Calculated properties

Calculations on orthorhombic Cr5Pt3 (space group Cmmm, no. 65) with r2SCAN yield an interband imaginary permittivity ε″ at 3 eV of 21 and an interband imaginary permittivity ε″ at 5 eV of 7.5.
With HSE06, we obtain for tetragonal K2GaF5 (space group P4/mmm, no. 123) (on the lattice of K2AlF5) a theoretical electronic band gap of 8.21 eV.
With r²SCAN with HSE06 band edges, we obtain for interstitial Li in CsLiSO4 (space group Pnma) (remark: further charges may be stable; The perfect crystal gains by a distortion that a defect or a carrier set off in another calculation, so it is probably unstable at 0 K, and these numbers are for the undistorted form) a (1+/0) CTL above the VBM of 5.65 eV and a (1+/0) CTL below the CBM of 1.47 eV.
With r²SCAN with HSE06 band edges, we obtain for lithium replacing zinc in orthorhombic ordered Cd0.5Zn0.5O (space group Pna21, no. 33) (remark: further charges may be stable) a (1+/1-) CTL above the VBM of 0.20 eV and a (1+/1-) CTL below the CBM of 1.40 eV.
With r2SCAN, we obtain for tetragonal ZrPd6Al (space group P4/mmm, no. 123) a Pd–Al nearest-neighbor distance of 2.73 Å, a Pd–Pd nearest-neighbor distance of 2.73 Å and a Zr–Pd nearest-neighbor distance of 2.80 Å.
Calculations on AgCu (space group R-3m) with WC yield a ρ0λ within the basal plane of 7.653 10⁻¹⁶ Ω m² and a ρλ product along [001] of 7.900 10⁻¹⁶ Ω m².
With r2SCAN, we obtain for orthorhombic Sc2NiRhIn4 (space group Amm2, no. 38) a R(450 nm) of 50 %, a R(550 nm) of 49 %, a R(633 nm) of 51 % and a R(650 nm) of 52 %.
Calculations on monoclinic AgZnAsS3 (space group Cc, no. 9) with r2SCAN yield a stiffness coefficient c44 of 19.1 GPa, a stiffness coefficient c55 of 18.5 GPa, a stiffness coefficient c66 of 29.4 GPa, a stiffness coefficient c15 of 2.6 GPa, a stiffness coefficient c25 of -7.1 GPa and a stiffness coefficient c35 of -8.3 GPa.
With r2SCAN, we obtain for MgTi2C (space group P63/mmc) an average volume per atom of 15.5 Å³ per atom.
With r2SCAN, we obtain for hexagonal TmMgIn (space group P-62m, no. 189) a R(450 nm) of 58 %, a R(550 nm) of 61 %, a R(633 nm) of 63 % and a R(650 nm) of 63 %.
Calculations on monoclinic Mg8Rh2Cu (space group C2/m, no. 12) with r2SCAN yield a B0 of 62 GPa.
Calculations on C8H12FeKN8 (space group C2/c) with r²SCAN+rVV10 yield a principal component of the electric field gradient at the potassium site of 1.84 ×10²¹ V/m², an asymmetry parameter η of the K EFG tensor of 0.81, a size of the K NMR quadrupolar coupling CQ of 2.68 MHz, a highest ν_NQR(K) of 1.48 MHz, a principal component of the electric field gradient at the iron site of 11.9 ×10²¹ V/m² and an asymmetry parameter η of the Fe EFG tensor of 0.19.
Calculations on CaF2-type platinum dialuminide (at 300 K) with r2SCAN yield a cubic anharmonic force as a percentage of the harmonic force at classical thermal displacements of 21, a percent 4-phonon contribution to τ⁻¹ of heat-carrying phonons of 16 and a tunnelling contribution as a percentage of thermal conductivity of 1.
Calculations on tetragonal LaTaSi (space group P4/nmm, no. 129) with optB86b-vdW yield a theoretical electronic band gap of 0.00 eV.
With r²SCAN+U, we obtain for MgV4O10 (space group P-1) (at 300 K) a median free path ℓ of the phonons that carry heat of 49 nm, a median phonon group velocity (heat-carrying modes) of 3.5 km/s and a median τ of heat-carrying phonons of 12 ps.
With r2SCAN, we obtain for orthorhombic Ca6InSi2 (space group Immm, no. 71) a magnetisation μ0M of 0.066 T and a spin polarisation P(EF) of 76 %.